Simulation summary

trigonal aluminium monotelluride (AlTe) (space group P-3m1) by DD-RSH-CAM with spin-orbit coupling => calculated Eg^dir − Eg (DD-RSH-CAM) 0.75 eV
LiSiB (space group F-43m) by DD-RSH-CAM => calculated Eg^dir − Eg (DD-RSH-CAM) 2.48 eV
rhombohedral AgBa₂P (space group R-3m) by DD-RSH-CAM with spin-orbit coupling => calculated Eg^dir − Eg (DD-RSH-CAM) 0.13 eV
β-boric oxide by DD-RSH-CAM => calculated Eg^dir − Eg (DD-RSH-CAM) 0.19 eV
monoclinic GaMgAgTe₃ (space group Cc) by DD-RSH-CAM with spin-orbit coupling => calculated Eg^dir − Eg (DD-RSH-CAM) 0.00 eV
monoclinic GaN₅O₁₄ (space group C2) by DD-RSH-CAM with spin-orbit coupling => calculated Eg^dir − Eg (DD-RSH-CAM) 0.00 eV